DFT results

## CsYMnTe3 (No. 63)
r2SCAN+rVV10 results
normalized first moment of the occupied Te 5s projected density of states about the VBM: -10.31 eV
5p orbital population per Te atom (occupied states): 4.8
normalized first moment of the occupied Te 5p projected density of states about the VBM: -1.76 eV

## MgFeCrO4 (No. 91)
r2SCAN+U results
mean on-site force constant Φii of Mg: 193 N/m
mean on-site force constant Φii of Fe: 302 N/m
mean on-site force constant Φii of Cr: 378 N/m
mean on-site force constant Φii of O: 227 N/m

## Cs2NiRh2Se4 (No. 69)
r2SCAN+rVV10 shifted to the HSE06 gap results
index of refraction for a-polarized light (589 nm): 2.84
refractive index nb at 589 nm: 2.60
refractive index n in the crystallographic c direction at λ = 589 nm: 2.65

## Pd6InTe2 (No. 189)
r2SCAN results
reflectivity for light of wavelength 450 nm: 53 %
reflectivity for light of wavelength 550 nm: 55 %
reflectivity for light of wavelength 633 nm: 59 %
reflectivity for light of wavelength 650 nm: 60 %